Simulation summary

| formula | space group | method | result |
|---|---|---|---|
| Nb2Ge3 | C2/m | PBEsol | unit cell volume (10 atoms) 162.6 Å³ |
| Ni4IrZn3 | No. 51 | r2SCAN | unit cell volume 189.9 Å³; number of atoms in the cell 16 |
| Ru2NiAl3 | No. 47 | r2SCAN+rVV10 | unit cell volume (12 atoms) 152.4 Å³ |
| Ba4SrAu2O8 | No. 139 | PBEsol | unit cell volume 497.0 Å³; number of formula units Z 2 |
| Tb4MgNi | No. 216 | r2SCAN | unit cell volume 2524 Å³; number of formula units Z 16 |
| YGe2TaO8 | No. 119 | PBEsol | unit cell volume 284.1 Å³; number of atoms in the cell 24 |
| VMo2S4 | No. 12 | r2SCAN | unit cell volume 231.4 Å³; number of formula units Z 2; volume per atom 16.53 Å³ |
| TaWSSe3 | No. 156 | optB88-vdW | unit cell volume (6 atoms) 127.9 Å³ |
| Sr3N2 | C2/m | r2SCAN+D4 | unit cell volume (30 atoms) 632.3 Å³ |
| Sr2BiSbO6 | No. 14 | r2SCAN | unit cell volume (20 atoms) 294.2 Å³; volume per atom 14.71 Å³ |
| ordered Ba0.5Sr0.5Pd | No. 26 | r2SCAN | unit cell volume (8 atoms) 230.9 Å³ |
| TiO2 | No. 8 | r2SCAN | unit cell volume (Z = 6) 203.4 Å³ |
| YScN2 | No. 123 | PBEsol | unit cell volume (Z = 1) 51.38 Å³ |
| Zr3Al3C5 | P63/mmc | PET-OMat-S (machine-learned potential) | unit cell volume 270.3 Å³; number of formula units Z 2 |
| In2Ga2AlP5 | Imm2 | PBEsol | unit cell volume (20 atoms) 442.8 Å³; volume per atom 22.14 Å³ |
| ScAlCO | No. 186 | r2SCAN | unit cell volume (8 atoms) 92.80 Å³ |
| Tl2SrV3F12 | No. 12 | r2SCAN+U | unit cell volume (Z = 2) 560.5 Å³ |
| rock-salt YS | Fm-3m | r2SCAN | unit cell volume 168.7 Å³; number of atoms in the cell 8; volume per atom 21.09 Å³ |
| Cs2RbYH6 | No. 225 | r2SCAN | unit cell volume (40 atoms) 946.8 Å³ |
| PbNi2Cl6 | No. 162 | PBEsol | unit cell volume (Z = 1) 201.8 Å³ |
| RuCu2Ga7 | No. 128 | r2SCAN | unit cell volume (Z = 4) 612.8 Å³ |
| B2 MnZn | - | PBE | unit cell volume 27.60 Å³; number of formula units Z 1 |
| TaC | F-43m | r2SCAN | unit cell volume (Z = 4) 111.8 Å³ |
| SrCo2N2 | No. 140 | r2SCAN | unit cell volume (Z = 4) 299.2 Å³ |